Ag2 O4 Si1 Zn1 (C222_1, orthorhombic) by DFT (r2SCAN) -> mass per unit volume 5.85 g/cm^3, ΔE vs. competing phases 26 meV/atom, cohesive energy (E_coh) 4.50 eV atom⁻¹
Ge1 Ir1 Pt1 (F-43m, cubic) by DFT (PBEsol) -> elastic stiffness constant C44 61.82 GPa, polycrystalline Poisson's ratio ν (Hill average) 0.350, polycrystalline longitudinal elastic wave velocity v_l 4.594 km s⁻¹, transverse acoustic velocity v_T in polycrystalline form 2.206 km s⁻¹, θ_D from elastic constants 294.0 K
C12H11Br2CuN3 (P2_1, monoclinic) by r2SCAN+rVV10 -> ΔE_hull 281 meV/atom, cohesive energy (E_coh) 4.83 eV atom⁻¹, mass per unit volume 2.21 g/cm^3
Cr4 Rh1 Ta5 (P4/mmm, tetragonal) by DFT (r2SCAN) -> plasma energy ħω_p 3.99 eV, rms band velocity at the Fermi level 4.01 ×10⁵ m/s, bulk resistivity × electron mean free path 13.7 ×10⁻¹⁶ Ω m², lowest Drude plasma frequency 2.92 eV, largest principal plasma frequency 4.43 eV, figure of merit ρλ along the optimal transport axis 11.0 ×10⁻¹⁶ Ω m²
In1 Ni4 U1 (F-43m, cubic) by DFT (r2SCAN) -> ΔE_f -0.24 eV atom⁻¹
Ag3 La3 Zn1 (C2/m, monoclinic) by DFT (r2SCAN) -> average volume of lanthanum atoms by Bader partitioning 26.6 Å³, average volume of silver atoms by Bader partitioning 28.9 Å³, average volume of zinc atoms by Bader partitioning 20.2 Å³
Fe1 Mn1 O6 Yb2 (P2_1/c, monoclinic) by DFT (r2SCAN) (remark: the magnetic order is undecided) -> magnetic moment 0.20 μB/atom
Al(111)/Cs2PbCl6(111) by r2SCAN+rVV10 -> closest atomic contact across the interface 2.25 angstrom, interface dipole -1.19 eV
Ag1 Hf4 In3 (I4/mmm, tetragonal) by DFT (r2SCAN) -> volume 20.7 Å³ per atom
At1 Cs1 F2 (R-3m, rhombohedral) by DFT (r2SCAN) -> volume 34.0 Å³ per atom
CdCN2 (R-3m), -1% biaxial strain in the (0001) plane by r2SCAN+D3(BJ)-ATM -> lowest Γ-point phonon frequency excluding acoustic modes (imaginary reported as negative) 204.1 1/cm, ε_∞ (isotropic average) 4.166, long-wavelength refractive index n_∞ averaged over polarisation directions 2.041, birefringence (n_e − n_o) 0.659
Cd5 Sn3 (P4/mmm, tetragonal) by HSEsol -> density of states within about 0.2 eV of the Fermi energy 0.343 states/eV per atom
Cu10 Ge1 Sn1 (C2/m, monoclinic), at 6 GPa by DFT (LDA) -> calculated energy gap 0.00 eV
K2 Mg1 O6 Pd2 (C2/m, monoclinic) by DFT (r2SCAN) -> V_zz(K) -5.13 ×10²¹ V/m², (V_xx − V_yy)/V_zz at the K site 0.02, absolute value of eQV_zz/h at the potassium nucleus 7.49 MHz, highest pure quadrupole resonance frequency of potassium 3.74 MHz, V_zz(Mg) 1.26 ×10²¹ V/m², (V_xx − V_yy)/V_zz at the Mg site 0.03
TiCoSi (Pnma), dilute P solute by DFT (r2SCAN) (remark: it replaces Si) -> dissolution energy at saturation 0.04 eV, ΔV -2.6 Å³ per solute atom
O6 Sb1 Sr3 (R-3, rhombohedral) by DFT (r2SCAN) -> volume 15.5 Å³ per atom
chalcopyrite CdSiAs2 by HSE06 with spin-orbit coupling where it matters, averaged at 300 K -> avg. m_h* at the HSE06 level 0.30 m_e
rutile-type RuO2 by DFT (r2SCAN) -> direction-averaged coefficient of linear thermal expansion (CLTE) at 300 K 4.6 10⁻⁶/K, mean coefficient of linear thermal expansion from 300 to 1000 K 6.0 10⁻⁶/K, α_L (full QHA, 300 K) 4.7 10⁻⁶/K, thermodynamic Gruneisen parameter (300 K) 1.19, (∂P/∂T)_V at 300 K 3.5 MPa/K, ΔV_ZP/V_static 0.67 % of volume [measured: linear thermal expansion coefficient 3.6 10⁻⁶/K (polycrystal, 293 K)]
La2CdCl8 (C2/m) by hybrid DFT (HSE06) -> calculated energy gap 5.17 eV
hexagonal Gd2O3 (P-3m1) by DFT (r2SCAN) -> mass per unit volume 8.48 g/cm^3, ΔE vs. competing phases 30 meV/atom, cohesive energy (E_coh) 7.00 eV atom⁻¹ [measured: Gd2O3 (phase not stated): density 7.41 g/cm³ (theoretical (fully dense))]
Cl5 Cs2 Dy1 (Pnma, orthorhombic) by r2SCAN+rVV10 (remark: 4f levels left out) -> ΔE_hull 0.0 meV/atom, mass per unit volume 3.84 g/cm^3
Cu2 Li1 O4 V1 (Pmn2_1, orthorhombic) by hybrid DFT (HSE06) -> calculated energy gap 2.71 eV
Nb1 Pt1 S4 (P2/m, monoclinic) by rev-vdW-DF2 -> volume 19.5 Å³ per atom
Ag1 Ba1 Pt1 (P-6m2, hexagonal) by DFT (r2SCAN) -> DOS(E_F) 0.32 per eV per atom
Co1 Hf1 Na1 S3 (P2_1/m, monoclinic) by DFT (r2SCAN) -> cohesive energy with SOC 4.78 eV atom⁻¹
Mg1 Pu1 Rb1 Te3 (P2_1/m, monoclinic) by hybrid DFT (HSE06) -> calculated energy gap 1.83 eV
Au2 Cu1 Pt1 (P4/mmm, tetragonal) by DFT (r2SCAN) -> occupation n_5d per Pt atom 9.2, DOS-weighted average of E − E_F over occupied Pt 5d states -2.53 eV, occupation n_3d per Cu atom 9.8, DOS-weighted average of E − E_F over occupied Cu 3d states -2.07 eV, occupation n_5d per Au atom 9.7, DOS-weighted average of E − E_F over occupied Au 5d states -4.39 eV
Bi4 Ge1 Te7 (P-3m1, trigonal) by HSE06+SOC -> a-axis Seebeck coefficient α_a (undoped, T = 300 K) -26 μV/K
NiGaAm3S7 (P63) by DFT (r2SCAN) -> spontaneous magnetization 0.82 T
La4IrGe (C2/c) by DFT (r2SCAN) -> ΔE_f -0.66 eV atom⁻¹
BaPr2CuO5 (P4/mbm) by r2SCAN+U -> occupation n_2p per O atom 5.0, barycentre of the filled part of the O 2p band referenced to the valence band edge E_v -2.23 eV
rock-salt YN (Fm-3m, cubic), N/Y site exchange, charge: 0 by DFT (r2SCAN) (remark: ends as another defect, in which an exchanged atom lies far from the site that it was given) -> site-exchange energy for two neighboring atoms 17.19 eV